Calculated properties

Crystal & Space group & Functional & Result \\
\hline
orthorhombic zirconium phosphate tungstate & - & r2SCAN meta-GGA & volume of the unit cell (68 atoms) 1075 Å³; volume per atom 15.81 Å³ \\
NaCl-type stannous selenide & - & r²SCAN+rVV10 & unit-cell volume 214.5 Å³; number of atoms in the cell 8 \\
Sn2YZn & #123 & rVV10 & unit cell volume (4 atoms) 95.48 Å³ \\
omega-columbium & - & HSE06 hybrid DFT & cell volume V (3 atoms) 54.71 Å³ \\
Lu6Os6Ga16Si & Fm-3m & MS2 & unit cell volume (Z = 4) 1963 Å³ \\
cupric metaphosphate (CuP2O6) & #122 & r2SCAN meta-GGA & unit-cell volume 489.2 Å³; number of atoms in the cell 36; volume per atom 13.59 Å³ \\
Zn3Hg3Te2SSe3 & #157 & Stillinger-Weber (force field) & cell volume (Z = 1) 317.4 Å³; volume per atom 26.45 Å³ \\
LuScAl2O6 & P21/c & DFT (PBE) & unit cell volume 226.7 Å³; number of atoms in the cell 20 \\
NiCo2O6 & Cmce & r²SCAN+U+rVV10 & unit cell volume 357.5 Å³; number of formula units Z 4; volume per atom 9.930 Å³ \\
GaInTe3 & #11 & HSE06+D3(BJ) & unit cell volume 315.0 Å³; number of formula units Z 2; volume per atom 31.50 Å³ \\
strontium manganese trioxide (SrMnO3) & #166 & r²SCAN+U & unit cell volume (hexagonal axes, Z = 9) 533.7 Å³ \\
RbIr2Si2 & I4/mmm & r2SCAN meta-GGA & volume of the unit cell 218.0 Å³; number of atoms in the cell 10 \\
NaPbMnO4 & Imma & r²SCAN+U & cell volume 375.8 Å³; number of atoms in the cell 28 \\
NaSbTe2 & R-3m & MACE-MPA-0 (machine-learned potential) & cell volume V (hexagonal axes) 388.4 Å³; number of formula units Z 3; volume per atom 32.37 Å³ \\
Y3NS2 & #71 & r2SCAN meta-GGA & unit cell volume (12 atoms) 227.2 Å³; volume per atom 18.93 Å³ \\
niobium dicarbide (NbC2) & #191 & revPBE & unit cell volume 27.51 Å³; number of formula units Z 1 \\